Q: What does r2SCAN+U give for Na₂Ni₂B₁₂O₂₁ (No. 15)?
A: The highest spin moment in any atom-centred sphere is 1.71 Bohr magnetons and the min E(other magnetic orders) − min E(altermagnetic orders) is -1.7 meV per magnetic atom.

Q: What does r2SCAN+U give for Fe₂InO₄ (No. 8)?
A: The ρ is 5.71 g/cc and the formation energy ΔE_cp relative to the most competing phases is 13 meV/atom.

Task: estimate the r2SCAN with HSE06 band edges result for F on Se's site in Mg2SeS (P3m1) (in the growth that favours it most) (remark: further charges may be stable).
Answer: formation energy E_f of the defect with charge +1 for a Fermi level at the top of the valence band -1.56 eV and formation energy E_f of the defect with charge -1 for a Fermi level at the top of the valence band 5.30 eV

Q: What does r2SCAN with HSE06 band edges give for Ti on Ga's site in beta-Ga2O3 (C2/m) (site 4i at 0.34 0 0.19, in the growth that favours it most) (remark: further charges may be stable)?
A: The formation energy E_f of the defect with charge +1 for a Fermi level at the top of the valence band is -3.06 eV.